- Ca4ScSn3 (No. 140): r²SCAN hyperbolic window width 0.42 eV, mean imaginary part of the interband dielectric function from 800 to 2500 nm 8.2
- Rb2ZrF6 (P-3m1): r²SCAN band gap pressure coefficient -11.7 meV/GPa, computed bandgap volume deformation potential αV 0.33 eV, computed aV (lowest direct gap) 0.40 eV, modulus of hydrostatic compression 28.0 GPa
- CaFe4Al6Si2 (No. 71), double counting: fixed, bands: pbesol, kelvin: 600: PBEsol+DMFT at 600 K with a fixed double counting proportion of states on the magnetic ions at the poorer edge of the DMFT band gap, defined as 0 if the gap is absent or set by a broad band 0.00 %
- NbAuAl2 (P4/mmm), -1% biaxial strain in the (100) plane: optB88-vdW density of electronic states g(E) within roughly 0.2 eV on either side of the Fermi level 0.349 states/eV per atom, mean Fermi velocity ⟨vF⟩ 4.767 10⁵ m/s, strain energy 2.296 meV atom⁻¹, mean in-plane stress (negative in compression) -2.163 GPa
- NaSrIrH6 (F-43m): r²SCAN shifted to the HSE06 gap with spin–orbit coupling photon energy at which the direct absorption coefficient reaches 10 μm⁻¹ 5.68 eV, absorption coefficient at 589 nm from direct transitions 0.00 per μm, maximum theoretical PV efficiency for a 0.5-micrometer-thick absorber (direct absorption only) 0.0 %
- Sc2Re3Si4 (No. 92): r²SCAN density of states at the Fermi energy including spin-orbit interaction 0.27 per eV per atom
- ordered Hf0.25Zr0.75Au2 (No. 71): PET-OMAD-S (machine-learned potential) lowest optical phonon frequency at Γ (imaginary shown as negative) 41.02 1/cm
- LiBaBiSe3 (No. 11): r²SCAN+rVV10 Vzz at the Li nucleus 0.033 ×10²¹ V/m², asymmetry parameter of the electric field gradient at Li 0.52, Li quadrupolar coupling magnitude 0.032 MHz, highest nuclear quadrupole resonance frequency of lithium 0.017 MHz, Vzz at the Ba nucleus 4.30 ×10²¹ V/m², asymmetry parameter of the electric field gradient at Ba 0.93
- Cr7(PO4)6 (No. 2): r²SCAN+U volume per atom 10.9 Å3/atom
- Ho2Mo2C3 (No. 12): r²SCAN D(EF) 0.36 per eV per atom
- TiTa2Si6 (No. 21): r²SCAN elastic modulus c11 387 GPa, elastic modulus c12 56.8 GPa, elastic modulus c13 67.9 GPa, elastic modulus c22 373 GPa, elastic modulus c23 84.9 GPa, elastic modulus c33 465 GPa
- Ag5In2Ga2 (No. 12): r²SCAN computed Eg 0.00 eV
- RbCaUBr6 (No. 163): r²SCAN+U U spin moment magnitude (with SOC) 2.68 μ_B, total spin magnetic moment with spin-orbit coupling 2.90 μB per formula unit
- h-BN (P63/mmc), Be on B's site next to C on B's site: r²SCAN (-1/0) CTL above the VBM 4.25 eV
- CaMgSi2 (Pnma): r²SCAN D(EF) 0.19 per eV per atom
- LaNiZnSi (No. 160), lattice fixed to that of LaNiZnAl: GGA-PBEsol phonon contribution to the basal-plane electrical resistivity at 300 K 58.62 uOhm cm, e-ph resistivity at 300 K (I ∥ c) 103.2 uOhm cm, electron-phonon coupling constant λ 1.004, electronic mean free path ℓ at 300 K 2.610 nm